Simulation summary

formula  symmetry  functional  result
Ca5Ir2  C2/c  DFT-r2SCAN  cell volume 766.6 Å³; number of formula units Z 4
InGaAl2N4  P3m1  MACE-MPA-0 (machine-learned potential)  unit cell volume 97.24 Å³; number of formula units Z 1